Q: What does r2SCAN+DMFT on the frontier bands at 600 K give for O4SnV [#2] (bands: r2scan, kelvin: 600)?
A: The instantaneous local magnetic moment along one axis from DMFT on the frontier bands is 1 μ_B.